Calculated properties

Ba2La2Se5 [Cmce], at 600 K; r2SCAN+rVV10; frequency below which phonons contribute 50% of κL in 100 nm grains 40 1/cm; frequency below which phonons contribute 90% of κL in 100 nm grains 114 1/cm
Y3(BO3)S3 [P-1], at 600 K; r2SCAN meta-GGA; frequency below which phonons contribute 50% of κL in 100 nm grains 66 1/cm; frequency below which phonons contribute 90% of κL in 100 nm grains 172 1/cm
SrAl2As2 [R-3m], calculated at 300 K; r2SCAN+rVV10; frequency below which phonons contribute 50% of κL in 100 nm grains 93 1/cm; frequency below which phonons contribute 90% of κL in 100 nm grains 147 1/cm
InAlF6 [R-3], calculated at 600 K; r2SCAN meta-GGA; frequency below which phonons contribute 50% of κL in 100 nm grains 66 1/cm; frequency below which phonons contribute 90% of κL in 100 nm grains 334 1/cm
NiMn2O8 [P-3], calculated at 300 K; r2SCAN+U+rVV10; frequency below which phonons contribute 50% of κL in 100 nm grains 63 1/cm; frequency below which phonons contribute 90% of κL in 100 nm grains 188 1/cm
durangite (NaAl(AsO4)F), calculated at 600 K; r2SCAN meta-GGA; frequency below which phonons contribute 50% of κL in 100 nm grains 96 1/cm; frequency below which phonons contribute 90% of κL in 100 nm grains 431 1/cm
Ca3Bi2Te6 [R-3m], calculated at 300 K; r2SCAN+rVV10; frequency below which phonons contribute 50% of κL in 100 nm grains 42 1/cm; frequency below which phonons contribute 90% of κL in 100 nm grains 89 1/cm
monoclinic SrCrO4, calculated at 300 K; r2SCAN meta-GGA; frequency below which phonons contribute 50% of κL in 100 nm grains 53 1/cm; frequency below which phonons contribute 90% of κL in 100 nm grains 171 1/cm